{"compound": "In3NAsSb", "space_group": "Cm", "method": "r2SCAN", "unit-cell volume (12 atoms) [Å³]": 309.5, "volume per atom [Å³]": 25.80}
{"compound": "BeIn2SiN4", "space_group": "I-42m", "method": "PBEsol", "cell volume V [Å³]": 185.0, "number of atoms in the cell": 16, "volume per atom [Å³]": 11.56}
{"compound": "Zr3Mo4CrN8", "space_group": "P3m1", "method": "PBEsol", "remark": "doubtful", "cell volume V (Z = 1) [Å³]": 166.1}
{"compound": "1T-ZrSe2", "space_group": "P-3m1", "method": "PBE0", "volume of the conventional unit cell (Z = 1) [Å³]": 84.72, "volume per atom [Å³]": 28.24}